{"compound": "Co3Pt5", "space_group": "P4/mmm", "system": "(110) surface, 9.5 Å film", "method": "hybrid DFT (HSE06)", "remark": "doubtful: the cells may be in different spin or electronic states, so their differences needn't come from the stated change", "magnetization M [μB per atom]": 1.04}
{"compound": "trigonal CeYO2S", "space_group": "P3m1", "method": "DFT (r2SCAN)", "magnetization M [μB per atom]": 0.20}
{"compound": "In3NpBr7", "space_group": "Cm", "method": "r2SCAN+U", "magnetization M [μB per atom]": 0.00}
{"compound": "hexagonal CuFeIn2O5", "space_group": "P-6m2", "method": "r2SCAN+U", "magnetization M [μB per atom]": 0.00}
{"compound": "tetragonal Sr2NiReO6", "space_group": "I4/m", "method": "r2SCAN+U", "magnetization M [μB per atom]": 0.30}
{"compound": "BaAl2ZrO6", "space_group": "C2/c", "method": "DFT (r2SCAN)", "magnetization M [μB per atom]": 0.00}
{"compound": "rhombohedral LuAuO2", "space_group": "R-3m", "method": "DFT (r2SCAN)", "magnetization M [μB per atom]": 0.00}
{"compound": "tetragonal Fe3CoAl4", "space_group": "P4/mmm", "method": "DFT (PBEsol)", "magnetization M [μB per atom]": 0.22}
{"compound": "CuScGaO4", "space_group": "P2/m", "method": "DFT (r2SCAN)", "magnetization M [μB per atom]": 0.00}
{"compound": "GaAl(BO3)2", "space_group": "R-3", "method": "hybrid DFT (HSE06)", "magnetization M [μB per atom]": 0.00}
{"compound": "rock-salt SrPo", "method": "DFT (r2SCAN)", "magnetization M [μB per atom]": 0.00}
{"compound": "Zn3BN3", "space_group": "P3", "method": "DFT (r2SCAN)", "magnetization M [μB per atom]": 0.00}
{"compound": "trigonal CsYVCl6", "space_group": "P312", "method": "r2SCAN+U+rVV10", "magnetization M [μB per atom]": 0.33}
{"compound": "tetragonal EuFCl", "space_group": "P4/nmm", "system": "(100) surface, 6.0 Å thin film", "method": "DFT (PBEsol)", "magnetization M [μB per atom]": 2.33}
{"compound": "tetragonal V2Fe3", "space_group": "I4/mmm", "method": "DFT (r2SCAN)", "magnetization M [μB per atom]": 0.79}
{"compound": "orthorhombic Mg2SeS", "space_group": "Pna21", "method": "hybrid DFT (HSE06)", "magnetization M [μB per atom]": 0.00}
{"compound": "rhombohedral Sr5Cr5O14", "space_group": "R-3m", "method": "r2SCAN+U", "magnetization M [μB per atom]": 0.00}
{"compound": "tetragonal TiMnRh6", "space_group": "P4/mmm", "method": "DFT (r2SCAN)", "magnetization M [μB per atom]": 0.00}
{"compound": "monoclinic Cu3V4O12", "space_group": "Cm", "method": "r2SCAN+U", "magnetization M [μB per atom]": 0.05}
{"compound": "triclinic Cs2Ce3Br8", "space_group": "P-1", "method": "r2SCAN+U", "magnetization M [μB per atom]": 0.46}
{"compound": "FrVBr3", "space_group": "P63/mmc", "method": "r2SCAN+U+rVV10", "magnetization M [μB per atom]": 0.00}
{"compound": "CrGa2S4", "space_group": "P-3m1", "system": "-1.5% biaxial strain in the (0001) plane", "method": "DFT-LDA", "magnetization M [μB per atom]": 0.44}
{"compound": "triclinic CuGeF6", "space_group": "P-1", "method": "DFT (r2SCAN)", "magnetization M [μB per atom]": 0.00}
{"compound": "monoclinic Hf2VS2Se3Te", "space_group": "Cm", "method": "DFT (r2SCAN)", "magnetization M [μB per atom]": 0.14}